compound & symmetry & functional & conventional cell volume [Å³] & number of formula units Z \\
\hline
Cs4Mg3As2S2 & Cccm & HSE06+D3 & 1479 & 4 \\